Simulation summary

compound, space group, functional, result
monoclinic PdP2Br2, "P21/c, No. 14", r2SCAN, area-normalized exfoliation energy 4.9 meV Å⁻²
monoclinic Lu(OH)2Br, "P21/m, No. 11", r2SCAN+D4, area-normalized exfoliation energy 33.0 meV Å⁻²; single-layer E_vac − E_VBM (E_vac − EF for a metal) 6.82 eV; net magnetic moment per unit area of a freestanding monolayer 0 μB per nm²; calculated difference between the minimum direct gap and the fundamental band gap of the freestanding monolayer 0.00 eV; calculated bandgap difference ΔEg (isolated layer minus bulk crystal) -0.56 eV